Simulation summary

Calculations on ZnMn2GeO6 (R3) (at 300 K) with r2SCAN+U yield a frequency at 50% cumulative lattice thermal conductivity for 100 nm grains of 84 cm-1 and a frequency at 90% cumulative lattice thermal conductivity for 100 nm grains of 225 cm-1.